DFT results

Task: estimate the r2SCAN+U with independent particles and r2SCAN+U's gap, where absorption reaches 1 per μm result for Ti3O5 (Cc).
Answer: photon energy at which the absorption coefficient reaches 1 μm⁻¹ 0.97 eV

Q: What does r2SCAN+rVV10 with independent particles and HSE06's gap, where absorption reaches 1 per μm give for Ga₂GeSe (I-42d, tetragonal) (gap: HSE06, wavelength: 589, thickness: 500)?
A: The photon energy at which the absorption coefficient reaches 1 μm⁻¹ is 1.33 eV.